DFT results

ensemble Monte Carlo (on r²SCAN's valleys corrected by HSE06, with an input set by hand) run on chalcopyrite In₀.₅Ga₀.₅P, bands: hse06, direction: fastest, kelvin: 300, field: 100, length: 50, height: 0.17 (remark: with an input chosen by hand) finished: electron drift mobility in the field direction from Monte Carlo simulation = 3300 cm²/(V s)